First-principles data

Compound  Method  Remark  Result
ZnSnP<sub>2</sub>(100) [I-42d] deposited on AlGaAs<sub>2</sub>(001) [P-4m2] [zincblende (100)], coincidence cell 2  r²SCAN+rVV10 with HSE06 band edges  not checked against measurements  VBM of ZnSnP<sub>2</sub> relative to AlGaAs<sub>2</sub> -0.08 eV; CBM of ZnSnP<sub>2</sub> relative to AlGaAs<sub>2</sub> -0.11 eV
CaZrO<sub>3</sub>(010) [Pnma] deposited on BiOI(001) [P4/nmm]  r²SCAN+rVV10 with HSE06 band edges  -  VBM of CaZrO<sub>3</sub> relative to BiOI 0.56 eV